DFT results

CH5N7O3 (#15) by r2SCAN+rVV10 => volume of the unit cell 1169 Å³, number of atoms in the cell 128, volume per atom 9.130 Å³
Pd2InSn2 (#127) by r2SCAN => unit cell volume (Z = 2) 204.0 Å³, volume per atom 20.40 Å³
Pd5Au (#123) by EAM (force field) => cell volume 90.59 Å³, number of atoms in the cell 6
Ga3AlN4 (#160) by PBE => unit cell volume (hexagonal axes) 278.9 Å³, number of formula units Z 3
Ti4W2O (Fd-3m) by r2SCAN => unit-cell volume (112 atoms) 1626 Å³
B6NP5 (#25) by revM06 => cell volume (12 atoms) 125.3 Å³
Mn2PdB (#63) by PBEsol => unit cell volume 169.9 Å³, number of atoms in the cell 16
HfTiAg (#129) by HSE06 => volume of the unit cell (Z = 2) 113.0 Å³, volume per atom 18.83 Å³